Computed values

Task: estimate the r²SCAN result for Y4Co2Ni2Sn (Immm, no. 71).
Answer: volume of the unit cell (Z = 2) 371.7 Å³